S (C2221) | HSE06+D3 | maximum first-shell bond length around sulfur: 2.004 Å